ordered Zr<sub>1.5</sub>Ti<sub>0.5</sub>N<sub>2</sub>O in Amm2 by AM05 (remark: doubtful: it includes the strain energy of another functional's geometry) → alloy formation enthalpy from the I4/mmm parent compounds Zr<sub>2</sub>N<sub>2</sub>O and Ti<sub>2</sub>N<sub>2</sub>O 21.57 meV/atom